{"compound": "Sc6CN2", "space_group": "C2/m", "system": "element: Sc", "method": "r2SCAN, harmonic", "upper bound over lower bound of the lowest forbidden phonon frequency range (DFT-r2SCAN, 1 if there is none)": 1.12, "E_ZPE (r2SCAN) [meV per atom]": 57.0, "lattice vibrational entropy (r2SCAN, T = 298 K) [J/(mol K)]": 179.1, "average vibrational frequency of Sc (r2SCAN) [cm⁻¹]": 236, "⟨F⟩_Sc (r²SCAN) [N/m]": 162, "square root of the one-axis MSD of scandium atoms at 0 K calculated with the r²SCAN functional [Å]": 0.0423}
{"compound": "Ba2(O2)F2", "space_group": "C2/m", "method": "r2SCAN, harmonic", "upper bound over lower bound of the lowest forbidden phonon frequency range (DFT-r2SCAN, 1 if there is none)": 2.58, "E_ZPE (r2SCAN) [meV per atom]": 40.8, "lattice vibrational entropy (r2SCAN, T = 298 K) [J/(mol K)]": 182.4}
{"compound": "ordered Rb0.5K0.5Si", "space_group": "P23", "method": "r2SCAN, harmonic", "upper bound over lower bound of the lowest forbidden phonon frequency range (DFT-r2SCAN, 1 if there is none)": 1.7, "E_ZPE (r2SCAN) [meV per atom]": 29.6, "lattice vibrational entropy (r2SCAN, T = 298 K) [J/(mol K)]": 78.8}
{"compound": "ZrGeSb", "space_group": "P4/nmm", "method": "r2SCAN, harmonic", "upper bound over lower bound of the lowest forbidden phonon frequency range (DFT-r2SCAN, 1 if there is none)": 1, "E_ZPE (r2SCAN) [meV per atom]": 27.9, "lattice vibrational entropy (r2SCAN, T = 298 K) [J/(mol K)]": 104.1}
{"compound": "TaS3", "space_group": "P2_1/m", "method": "r2SCAN+rVV10, harmonic", "upper bound over lower bound of the lowest forbidden phonon frequency range (DFT-r2SCAN, 1 if there is none)": 1, "E_ZPE (r2SCAN) [meV per atom]": 44.8, "lattice vibrational entropy (r2SCAN, T = 298 K) [J/(mol K)]": 103.6}
{"compound": "Sc3Ti2N4", "space_group": "C2/m", "method": "r2SCAN, harmonic", "upper bound over lower bound of the lowest forbidden phonon frequency range (DFT-r2SCAN, 1 if there is none)": 1.07, "E_ZPE (r2SCAN) [meV per atom]": 70.2, "lattice vibrational entropy (r2SCAN, T = 298 K) [J/(mol K)]": 137.7}
{"compound": "monazite-type CaSO4", "method": "r2SCAN+rVV10, harmonic", "upper bound over lower bound of the lowest forbidden phonon frequency range (DFT-r2SCAN, 1 if there is none)": 1.23, "E_ZPE (r2SCAN) [meV per atom]": 91.2, "vibrational entropy at 298 K (dispersion-corrected r2SCAN) [J/(mol K)]": 108.6, "measured": "CaSO4 (anhydrite, Cmcm): standard entropy = 107 J/(mol K) (298.15 K)"}
{"compound": "Ca3TeO6", "space_group": "Ia-3", "method": "r2SCAN, harmonic", "upper bound over lower bound of the lowest forbidden phonon frequency range (DFT-r2SCAN, 1 if there is none)": 1.03, "E_ZPE (r2SCAN) [meV per atom]": 65.9, "lattice vibrational entropy (r2SCAN, T = 298 K) [J/(mol K)]": 179}
{"compound": "Mg3Ni20B6", "space_group": "Fm-3m", "method": "r2SCAN, harmonic", "upper bound over lower bound of the lowest forbidden phonon frequency range (DFT-r2SCAN, 1 if there is none)": 1.1, "E_ZPE (r2SCAN) [meV per atom]": 52.2, "lattice vibrational entropy (r2SCAN, T = 298 K) [J/(mol K)]": 650, "volumetric lattice heat capacity CV/V at 298 K from r2SCAN harmonic phonons [MJ/(m³·K)]": 3.54}
{"compound": "Sn", "space_group": "I4/mmm", "method": "r2SCAN+rVV10, harmonic", "upper bound over lower bound of the lowest forbidden phonon frequency range (DFT-r2SCAN, 1 if there is none)": 1, "E_ZPE (r2SCAN) [meV per atom]": 17.7, "lattice vibrational entropy (r2SCAN, T = 298 K) [J/(mol K)]": 48.4, "measured": "Sn (I41/amd): standard entropy = 51.18 J/(mol K) (298 K)"}
{"compound": "Li2TaNbO4", "space_group": "P-6m2", "method": "r2SCAN, harmonic", "upper bound over lower bound of the lowest forbidden phonon frequency range (DFT-r2SCAN, 1 if there is none)": 1, "E_ZPE (r2SCAN) [meV per atom]": 71.4, "lattice vibrational entropy (r2SCAN, T = 298 K) [J/(mol K)]": 120.8}
{"compound": "PaNbO5", "space_group": "Pbcm", "system": "element: O", "method": "r2SCAN, harmonic", "upper bound over lower bound of the lowest forbidden phonon frequency range (DFT-r2SCAN, 1 if there is none)": 1, "E_ZPE (r2SCAN) [meV per atom]": 62.9, "lattice vibrational entropy (r2SCAN, T = 298 K) [J/(mol K)]": 149.1, "average vibrational frequency of O (r2SCAN) [cm⁻¹]": 392, "⟨F⟩_O (r²SCAN) [N/m]": 192, "square root of the one-axis MSD of oxygen atoms at 0 K calculated with the r²SCAN functional [Å]": 0.0614}
{"compound": "BiZr2O2", "space_group": "I4/mmm", "method": "r2SCAN+rVV10, harmonic", "upper bound over lower bound of the lowest forbidden phonon frequency range (DFT-r2SCAN, 1 if there is none)": 1.26, "E_ZPE (r2SCAN) [meV per atom]": 48.2, "lattice vibrational entropy (r2SCAN, T = 298 K) [J/(mol K)]": 133.5}
{"compound": "MgMoO4", "space_group": "P-1", "method": "r2SCAN, harmonic", "upper bound over lower bound of the lowest forbidden phonon frequency range (DFT-r2SCAN, 1 if there is none)": 1.01, "E_ZPE (r2SCAN) [meV per atom]": 75.9, "lattice vibrational entropy (r2SCAN, T = 298 K) [J/(mol K)]": 98.4, "measured": "MgMoO4 (C2/m): standard entropy = 118.9 J/(mol K) (298 K)"}
{"compound": "Sc3BiSb2", "space_group": "Immm", "method": "r2SCAN, harmonic", "upper bound over lower bound of the lowest forbidden phonon frequency range (DFT-r2SCAN, 1 if there is none)": 1.18, "E_ZPE (r2SCAN) [meV per atom]": 26.6, "lattice vibrational entropy (r2SCAN, T = 298 K) [J/(mol K)]": 223.2}
{"compound": "Ag2HgGeTeSe3", "space_group": "Cm", "method": "r2SCAN+rVV10, harmonic", "upper bound over lower bound of the lowest forbidden phonon frequency range (DFT-r2SCAN, 1 if there is none)": 1.1, "E_ZPE (r2SCAN) [meV per atom]": 21.7, "lattice vibrational entropy (r2SCAN, T = 298 K) [J/(mol K)]": 379.2}